Calculated properties

At the r2SCAN with HSE06 band edges level, the Mn3Nb/a-HfO2 interface (remark: a learned potential made the glass; doubtful) shows a p-type SBH of 4.006 eV.
According to r2SCAN with HSE06 band edges, the largely disordered BePt/a-ZrO2 interface (remark: a learned potential made the glass; doubtful) has a p-type SBH of 3.595 eV.
According to r2SCAN+rVV10 with HSE06 band edges, hexagonal TaSi2(10-10) on an orthorhombic BiInO3(100) substrate (remark: this method failed a lab check: a barrier's change between two metals on one substrate) has a p-type SBH of 2.63 eV.
According to r2SCAN with HSE06 band edges, crystalline HfMoN2 on amorphous Al2O3 with 2 O/nm² between them (remark: a learned potential made the glass; doubtful) has a p-type SBH of 4.06 eV.